When W2RhIr [Pmmm] is calculated with r²SCAN, the W 5d PDOS at EF (states/eV/W atom) is 0.46, the Rh 4d PDOS at EF (states/eV/Rh atom) is 0.29 and the Ir 5d PDOS at EF (states/eV/Ir atom) is 0.25. When B2 Co5 Mg2 Mo1 [P4/mbm] is calculated with r²SCAN, the Mo 4d PDOS at EF (states/eV/Mo atom) is 0.78, the Co 3d PDOS at EF (states/eV/Co atom) is 0.42 and the B 2p PDOS at EF (states/eV/B atom) is 0.15. When O7 Se1 Y3 [C222_1] is calculated with r²SCAN, the Y 4d PDOS at EF (states/eV/Y atom) is 0.035, the Se 4p PDOS at EF (states/eV/Se atom) is 0.066 and the O 2p PDOS at EF (states/eV/O atom) is 0.15. We ran r²SCAN on Nd2 Pb1 Zn5 [Cmcm] and found that its Nd 5d PDOS at EF (states/eV/Nd atom) is 0.89, its Zn 3d PDOS at EF (states/eV/Zn atom) is 0.008, its Pb 6s PDOS at EF (states/eV/Pb atom) is 0.007 and its Pb 6p PDOS at EF (states/eV/Pb atom) is 0.19.